GGA-PBEsol run on BaRhAl₄Si₂ [P4/mmm] finished: heat of formation = -0.56 eV/atom